- WPt7 in Fm-3m: DFT (r2SCAN) density 20.96 g/cm³, mean distance to the nearest neighbour 2.789 Å, lattice constant a 7.889 Å, mean distance from the W site to its 12 nearest neighbours 2.789 Å
- SmY2Ta3O12 in P2/c: DFT (r2SCAN) density 7.87 g/cm³, energy above competing phases 2 meV/atom
- Ag5In12Sn in I422: DFT (r2SCAN) density 8.07 g/cm³, energy above competing phases 41 meV/atom, cohesive energy 2.59 eV/atom, states at Fermi level 0.35 per eV per atom
- Fe3CoAl4 in I4/mmm: DFT (r2SCAN) density 5.69 g/cm³, energy above competing phases 56 meV/atom, cohesive energy 4.40 eV/atom, states at Fermi level 0.40 per eV per atom
- Sr2CoPdO4 in P4/mmm: r2SCAN+U density 6.10 g/cm³, energy above competing phases 42 meV/atom
- tetragonal perovskite strontium chromite: r2SCAN+U (remark: elastically unstable) density 5.59 g/cm³
- Co3Ga in P6_3/mmc: DFT (r2SCAN) density 8.99 g/cm³, energy above competing phases 82 meV/atom, cohesive energy 4.27 eV/atom, states at Fermi level 1.18 per eV per atom
- Hf6ZnBi2 in P-62m: DFT (r2SCAN) density 13.13 g/cm³, mean distance to the nearest neighbour 2.845 Å, lattice constant a 7.665 Å, lattice constant c 3.865 Å, mean distance from the Hf site to its first shell of neighbours 3.156 Å
- ordered Ca0.5Ba0.5InCl3 in R3: hybrid DFT (HSE06) density 2.957 g/cm³, mean distance to the nearest neighbour 2.868 Å, lattice constant a 7.825 Å, lattice constant c 19.69 Å, mean distance from the Ba site to its 6 nearest neighbours 3.054 Å
- Ni4HfSi3 in Cmm2: DFT (PBEsol) density 8.111 g/cm³, mean distance to the nearest neighbour 2.378 Å, lattice constant a 5.148 Å, lattice constant b 7.100 Å, mean distance from the Hf site to its 10 nearest neighbours 2.707 Å
- LiInS2 in I41/amd: DFT (r2SCAN) density 4.083 g/cm³, mean distance to the nearest neighbour 2.572 Å, lattice constant a 5.332 Å, lattice constant c 10.64 Å, mean distance from the S site to its 5 nearest neighbours 2.643 Å; vs measured: LiInS2 (orthorhombic, Pna21): density 3.54 g/cm³
- amorphous Ge32Se63S5 (at.%): r2SCAN+rVV10 (remark: a learned potential made the glass) density 4.04 g/cm³
- Ba2FeCrO5 in P6_3/mmc: r2SCAN+U density 5.53 g/cm³, energy above competing phases 25 meV/atom
- CoNb4S4 in C2/m: DFT (r2SCAN) density 5.24 g/cm³, cohesive energy 5.62 eV/atom, states at Fermi level 0.474 per eV per atom
- iron dinitride in Pnnm: DFT (r2SCAN) density 6.174 g/cm³, mean distance to the nearest neighbour 1.522 Å, lattice constant a 3.814 Å, lattice constant b 4.601 Å, lattice constant c 2.570 Å, mean distance from Fe to its 6 nearest neighbours 1.949 Å
- Fr2TlGaCl6 in Fm-3m: DFT (r2SCAN) density 4.824 g/cm³, mean distance to the nearest neighbour 2.745 Å, lattice constant a 10.87 Å, mean distance from the Ga site to its 6 nearest neighbours 2.384 Å
- RhSCl in P3m1: DFT (r2SCAN) density 4.62 g/cm³, energy above competing phases 5 meV/atom, cohesive energy 4.00 eV/atom
- Li3Ag2 in P4/mmm: r2SCAN+rVV10 density 4.87 g/cm³, energy above competing phases 22 meV/atom, cohesive energy 2.34 eV/atom, states at Fermi level 0.32 per eV per atom
- RaRhCuH6 in P1: DFT (r2SCAN) density 5.84 g/cm³, energy above competing phases 32 meV/atom, cohesive energy 3.08 eV/atom
- iron germanium sulfide in I-4: DFT (r2SCAN) density 3.60 g/cm³, energy above competing phases -3 meV/atom, cohesive energy 4.07 eV/atom
- Sr2TiTaO6 in I4/m: r2SCAN+D3 density 6.69 g/cm³, energy above competing phases -2 meV/atom, states at Fermi level 0.23 per eV per atom
- MnCd2In4Sn2 in C2/m: DFT (r2SCAN) density 7.07 g/cm³, cohesive energy 2.32 eV/atom
- TiAg3 in P6_3/mmc: DFT (r2SCAN) density 8.924 g/cm³, mean distance to the nearest neighbour 2.883 Å, lattice constant a 5.840 Å, lattice constant c 4.680 Å, mean distance from Ti to its 12 nearest neighbours 2.901 Å, mean distance from Ag to its 12 nearest neighbours 2.902 Å
- GdHfTaO6 in Pna2_1: DFT (r2SCAN) density 8.91 g/cm³, energy above competing phases 13 meV/atom, cohesive energy 7.53 eV/atom